Computed values

crystal; symmetry; case; method; result; measured
PdRu2Zr3; Cmmm, No. 65; -; DFT-PBE; "ρ_calc 8.99 g/cc; energy above the convex hull of competing phases 45 meV per atom; cohesion energy 6.58 eV/atom; total DOS at the Fermi energy 0.68 per eV per atom"; -
PtLa2CaO6; P21/c, No. 14; -; r²SCAN+rVV10; "ρ_calc 7.41 g/cc; energy above the convex hull of competing phases -39 meV per atom; cohesion energy 6.22 eV/atom"; -
BaMgGeBi; I4/mmm, No. 139; -; r²SCAN+rVV10; "ρ_calc 5.96 g/cc; energy above the convex hull of competing phases 188 meV per atom; cohesion energy 3.21 eV/atom; total DOS at the Fermi energy 0.64 per eV per atom"; -
FeMnO2; I41/a, No. 88; -; r²SCAN+U; "ρ_calc 5.59 g/cc; energy above the convex hull of competing phases 24 meV per atom"; -
TiVH4; P4/mmm; no spin; DFT-r2SCAN; "ρ_calc 4.31 g/cc; cohesion energy 3.50 eV/atom; total DOS at the Fermi energy 0.47 per eV per atom"; -
FeCdO3; Pnma, No. 62; -; r²SCAN+U; "ρ_calc 6.77 g/cc; energy above the convex hull of competing phases 74 meV per atom; total DOS at the Fermi energy 0.01 per eV per atom"; -
BiRbTe2; R-3m, No. 166; -; DFT-r2SCAN; "ρ_calc 5.82 g/cc; cohesion energy 2.62 eV/atom"; -
AuSrSi3; I4mm, No. 107; -; DFT-r2SCAN; "ρ_calc 6.32 g/cc; total DOS at the Fermi energy 0.23 per eV per atom"; -
Al5Co11W4; I4/m, No. 87; -; DFT-r2SCAN; "ρ_calc 10.21 g/cc; energy above the convex hull of competing phases 52 meV per atom; cohesion energy 5.31 eV/atom; total DOS at the Fermi energy 0.23 per eV per atom"; -
V2LuTl3O8; P-3m1, No. 164; -; r²SCAN+rVV10; "ρ_calc 7.40 g/cc; energy above the convex hull of competing phases 14 meV per atom; cohesion energy 5.53 eV/atom"; -
CuPt3O6; Cmmm; -; DFT-r2SCAN; "ρ_calc 11.06 g/cc; cohesion energy 4.45 eV/atom; total DOS at the Fermi energy 0.16 per eV per atom"; -
Sn2RhTb; Cmcm, No. 63; -; DFT-PBE; "ρ_calc 9.32 g/cc; energy above the convex hull of competing phases 6 meV per atom; total DOS at the Fermi energy 0.41 per eV per atom"; -
TaTlO3; R-3, No. 148; -; DFT-PBE; "ρ_calc 6.92 g/cc; energy above the convex hull of competing phases -76 meV per atom; cohesion energy 6.18 eV/atom"; -
rutile-type cobalt(II) fluoride; -; -; r²SCAN+U; "ρ_calc 4.58 g/cc; energy above the convex hull of competing phases -469 meV per atom"; density = 4.46 g/cm³ (298 K)
LaCoZn2; Cmcm; -; DFT-PBE; "ρ_calc 7.32 g/cc; cohesion energy 3.13 eV/atom; total DOS at the Fermi energy 0.71 per eV per atom"; -
Mn3K2Te4; Ibam, No. 72; -; DFT-r2SCAN; "ρ_calc 4.28 g/cc; cohesion energy 3.19 eV/atom"; -
YI3; R-3; -; r²SCAN+D4; "ρ_calc 4.48 g/cc; energy above the convex hull of competing phases -217 meV per atom"; density = 4.62 g/cm³ (trigonal)
PtLi2P; R-3m, No. 166; -; DFT-r2SCAN; "ρ_calc 6.74 g/cc; energy above the convex hull of competing phases -25 meV per atom; total DOS at the Fermi energy 0.27 per eV per atom"; -
Ti2V4H13; Amm2; -; DFT-PBEsol; "ρ_calc 4.52 g/cc; total DOS at the Fermi energy 0.32 per eV per atom"; -
IrSiAs; Pmn21, No. 31; -; DFT-r2SCAN; "ρ_calc 10.03 g/cc; energy above the convex hull of competing phases 88 meV per atom; cohesion energy 5.40 eV/atom"; -
LaCuP; P63/mmc; -; DFT (LDA); "ρ_calc 6.85 g/cc; total DOS at the Fermi energy 0.90 per eV per atom"; -
BiBaLi; P-62m, No. 189; -; DFT-r2SCAN; "ρ_calc 5.74 g/cc; energy above the convex hull of competing phases 54 meV per atom; cohesion energy 2.95 eV/atom"; -
Au2CaGe2; I4/mmm, No. 139; -; DFT-r2SCAN; "ρ_calc 9.41 g/cc; energy above the convex hull of competing phases 39 meV per atom; cohesion energy 3.79 eV/atom; total DOS at the Fermi energy 0.28 per eV per atom"; density = 9.58 g/cm³ (ThCr2Si2 type, X-ray density, X-ray diffraction)
strontium magnesium fluoride; Cmc21, No. 36; -; DFT-r2SCAN; "ρ_calc 3.92 g/cc; energy above the convex hull of competing phases 18 meV per atom; cohesion energy 5.19 eV/atom"; SrMgF4 (Cmcm): density = 3.9 g/cm³ (X-ray density, X-ray powder diffraction)
Ti2Ca2BaH14; I4/mmm, No. 139; -; DFT-r2SCAN; "ρ_calc 2.96 g/cc; energy above the convex hull of competing phases -93 meV per atom; cohesion energy 3.12 eV/atom"; -
Ho4O5Br2; P-4m2, No. 115; -; r²SCAN+D4; ρ_calc 7.62 g/cc; -
Sr2TaO4; I4/mmm; -; DFT-r2SCAN; "ρ_calc 6.85 g/cc; cohesion energy 6.34 eV/atom; total DOS at the Fermi energy 0.26 per eV per atom"; -
Zr4N5; C2/m; -; DFT-r2SCAN; "ρ_calc 6.07 g/cc; energy above the convex hull of competing phases -6 meV per atom; cohesion energy 7.03 eV/atom; total DOS at the Fermi energy 0.22 per eV per atom"; -
In3TaSe4; I-43m; -; r²SCAN+rVV10; "ρ_calc 5.93 g/cc; energy above the convex hull of competing phases 168 meV per atom; cohesion energy 3.92 eV/atom"; -
V3Mg4NaO12; I-42d, No. 122; -; DFT-r2SCAN; "ρ_calc 3.41 g/cc; energy above the convex hull of competing phases -24 meV per atom; cohesion energy 5.60 eV/atom"; -
VCo2Zn; Fm-3m; -; DFT-r2SCAN; "ρ_calc 8.34 g/cc; energy above the convex hull of competing phases -59 meV per atom; cohesion energy 4.05 eV/atom; total DOS at the Fermi energy 0.35 per eV per atom"; -
MoRhSi; Pnma; no spin; DFT-r2SCAN; "ρ_calc 9.05 g/cc; cohesion energy 5.81 eV/atom; total DOS at the Fermi energy 0.65 per eV per atom"; -